DFT results

| formula | symmetry | method | remark | result |
|---|---|---|---|---|
| Cu2Mo2O5 | C2/m | r2SCAN | - | unit cell volume 205.2 Å³; number of atoms in the cell 18; volume per atom 11.40 Å³ |
| Y3Au2In | P4/mmm | HSE06 | - | unit cell volume (6 atoms) 146.2 Å³; volume per atom 24.37 Å³ |
| KCaCrBr6 | P-31c | r2SCAN+U+rVV10 | - | unit cell volume 581.9 Å³; number of formula units Z 2 |
| SnGeSiS6 | Fdd2 | r2SCAN+rVV10 | - | unit cell volume 1734 Å³; number of formula units Z 8 |
| EuGaGe | P6_3/mmc | r2SCAN | - | unit cell volume (Z = 4) 277.8 Å³ |
| GeRu2O5 | I4_1/amd | r2SCAN | - | unit cell volume 390.4 Å³; number of formula units Z 4 |
| NaBa2Cr4P4 | I4mm | r2SCAN+rVV10 | - | unit cell volume 455.8 Å³; number of formula units Z 2; volume per atom 20.72 Å³ |
| Ca2IrCuN2 | Pmmm | PBEsol | - | unit cell volume 93.52 Å³; number of formula units Z 1 |
| Nb4As3P | C2 | PET-OMAD-S (machine-learned potential) | - | unit cell volume (16 atoms) 268.9 Å³; volume per atom 16.80 Å³ |
| Ca3Ag4Si3 | Cmcm | r2SCAN | - | unit cell volume 863.2 Å³; number of atoms in the cell 40 |
| YFClI | R3m | SevenNet-l3i5+D3(BJ) (machine-learned potential) | - | unit cell volume (hexagonal axes) 293.8 Å³; number of atoms in the cell 12 |
| SrMg3La2 | P4/mmm | r2SCAN+SOC | - | unit cell volume 199.7 Å³; number of formula units Z 1 |
| cesium arsenide (Cs3As) | P6_3/mmc | PET-OMat-S (machine-learned potential) | doubtful: it relaxed to a cell whose proportions differ from the given one's by over 8% | unit cell volume 440.6 Å³; number of atoms in the cell 8 |
| Pu2C2Cl | C2/c | r2SCAN | - | unit cell volume 361.4 Å³; number of formula units Z 4; volume per atom 18.07 Å³ |
| zinc tantalate (ZnTa2O6) | Pbcn | r2SCAN | - | unit cell volume (36 atoms) 407.5 Å³; volume per atom 11.32 Å³ |
| ScCoSn | P63mc | r2SCAN | - | unit cell volume (Z = 2) 110.0 Å³ |
| lanthanum beryllate (La2Be2O5) | C2/c | r2SCAN | - | unit cell volume 411.5 Å³; number of formula units Z 4 |
| LiCm(CO3)2 | C2/c | r2SCAN | - | unit cell volume 432.4 Å³; number of atoms in the cell 40; volume per atom 10.81 Å³ |
| LiCa2RuO6 | I4/m | PBEsol | - | unit cell volume (Z = 2) 216.7 Å³; volume per atom 10.83 Å³ |
| RbSbS3 | P2_1 | HSEsol | - | unit cell volume 291.6 Å³; number of atoms in the cell 10 |
| Cd3HgSe4 | Pm | r2SCAN | - | unit cell volume 233.0 Å³; number of formula units Z 1; volume per atom 29.13 Å³ |
| ZnGeSi2N4 | I-4 | r2SCAN | - | unit cell volume 179.8 Å³; number of formula units Z 2 |
| PbTiO2S | P4/mmm | SevenNet-0 (machine-learned potential) | - | unit cell volume (Z = 1) 76.30 Å³ |
| pyrite-type OsS2 | Pa-3 | PBE | - | unit cell volume (12 atoms) 181.6 Å³; volume per atom 15.13 Å³ |